1. C<sub>12</sub>H<sub>9</sub>NO<sub>3</sub> [P-1, triclinic]: r2SCAN+rVV10 C 2p orbital occupancy per atom 2.8, barycentre of the filled part of the C 2p band referenced to the valence band edge E<sub>v</sub> -4.95 eV, H 1s orbital occupancy per atom 0.7, barycentre of the filled part of the H 1s band referenced to the valence band edge E<sub>v</sub> -5.94 eV, O 2p orbital occupancy per atom 4.5, barycentre of the filled part of the O 2p band referenced to the valence band edge E<sub>v</sub> -4.12 eV
2. Sn<sub>2</sub>Al<sub>2</sub>Ba [Pnma, orthorhombic]: DFT-r2SCAN zz component of the Ba electric-field-gradient tensor in its principal axis system 2.13 ×10²¹ V/m², Ba quadrupolar asymmetry parameter η<sub>Q</sub> 0.85, modulus of the barium nuclear quadrupole coupling e²Qq/h 12.2 MHz, frequency of the uppermost Ba NQR line 6.77 MHz
3. CsCdP3O9 [Pnma]: r2SCAN with spin–orbit coupling valence-band spin-splitting energy 0.00 meV, k-linear spin-splitting coefficient of the valence band 0.00 eV Å, conduction-band spin splitting 0.00 meV, k-linear conduction-band spin-splitting coefficient 0.00 eV Å
4. L21 MnNi<sub>2</sub>Si: DFT-r2SCAN density 7.33 g cm⁻³, atomisation energy per atom 4.74 eV/atom, density of states at the Fermi energy 0.50 per eV per atom
5. Ni<sub>3</sub>FeMo<sub>6</sub>N<sub>2</sub> [P2<sub>1</sub>, monoclinic]: DFT-r2SCAN density of states at the Fermi level 0.59 per eV per atom
6. Al<sub>2</sub>BaGeS<sub>6</sub> [P1, triclinic]: DFT-r2SCAN highest polar LO phonon frequency 505 cm⁻¹
7. Ga<sub>2</sub>Zn<sub>3</sub>O<sub>6</sub> [R3m, rhombohedral]: DFT-PBEsol bulk modulus 169 GPa
8. NiYSb [F-43m, cubic]: DFT-r2SCAN K/G 1.60, longitudinal sound velocity 5.05 km s⁻¹, shear wave velocity 2.95 km s⁻¹, average sound velocity 3.27 km s⁻¹, Debye temperature θ<sub>D</sub> 352 K, minimum lattice contribution to the thermal conductivity 0.80 W/(m·K)